Computed values

formula, space group, case, functional, Ir Mössbauer isomer shift with respect to iridium metal [mm/s]
Au2IrMg5, "Pbam, #55", 193Ir Mössbauer effect, DFT (r2SCAN), 0.24
Ir2Se4Zn, "Fd-3m, #227", 193Ir Mössbauer effect, DFT (r2SCAN), -0.70